hexagonal NW (P6̄m2) by PBE -> unit-cell volume (Z = 1) 20.47 Å³
HfLa₂N₂Se₂ (P6̄m2) by MACE-MPA-0 (machine-learned potential) -> unit-cell volume 149.1 Å³, number of formula units Z 1
CsGeF5 (P-62c) by PBE -> unit cell volume (14 atoms) 302.4 Å³
CuHf₃Ru₂ (P4/mmm) by SOGGA -> conventional cell volume 97.94 Å³, number of formula units Z 1